{"compound": "Rb2NbI6", "space_group": "Fm-3m", "method": "AM05", "cell volume [Å³]": 1507, "number of atoms in the cell": 36}
{"compound": "monoclinic Cs2Cu4PbS4", "space_group": "C2/m", "method": "r²SCAN", "cell volume (22 atoms) [Å³]": 505.6}
{"compound": "Rb2Li2TeSe", "space_group": "Imma", "method": "PET-OMat-S (machine-learned potential)", "cell volume [Å³]": 727.1, "number of formula units Z": 4}
{"compound": "orthorhombic CrLiO4P", "space_group": "Pnma", "method": "HSE", "cell volume [Å³]": 298.8, "number of atoms in the cell": 28}
{"compound": "tetragonal CsIn2RbTe4", "space_group": "I-4", "method": "HSE06+D3", "cell volume (16 atoms) [Å³]": 628.0}
{"compound": "trigonal Cd5Te6Zn", "space_group": "P31m", "method": "GGA-PBEsol", "cell volume [Å³]": 396.4, "number of atoms in the cell": 12}
{"compound": "cubic O8Pt5", "space_group": "F-43m", "method": "r²SCAN+rVV10", "cell volume [Å³]": 689.5, "number of formula units Z": 4}
{"compound": "orthorhombic silica", "space_group": "Ima2", "method": "PBE+D3", "remark": "doubtful: it relaxed to a cell whose proportions differ from the given one's by over 8%", "cell volume [Å³]": 403.3, "number of formula units Z": 8}
{"compound": "Co2NiPt", "space_group": "I4/mmm", "method": "GGA-PBEsol", "cell volume [Å³]": 93.46, "number of formula units Z": 2}
{"compound": "cubic MgO4Pb3", "space_group": "P-43m", "method": "AM05", "cell volume [Å³]": 150.7, "number of atoms in the cell": 8, "volume per atom [Å³]": 18.84}
{"compound": "trigonal Au3InSc2", "space_group": "P-3m1", "method": "r²SCAN", "cell volume (12 atoms) [Å³]": 232.1}
{"compound": "cubic Co2Np", "space_group": "Fd-3m", "method": "LDA", "cell volume (24 atoms) [Å³]": 302.0, "volume per atom [Å³]": 12.58}
{"compound": "face-centered cubic lead", "method": "WC", "cell volume (4 atoms) [Å³]": 123.3}
{"compound": "monoclinic Al2Ga2NSb3", "space_group": "C2", "method": "r²SCAN", "cell volume [Å³]": 369.7, "number of atoms in the cell": 16}
{"compound": "Cs5ScWO4(BO3)2", "space_group": "P21", "method": "r²SCAN", "cell volume [Å³]": 943.9, "number of formula units Z": 2}
{"compound": "tetragonal Al3As6BiGa4", "space_group": "I-4m2", "method": "GGA-PBEsol", "cell volume [Å³]": 670.3, "number of formula units Z": 2}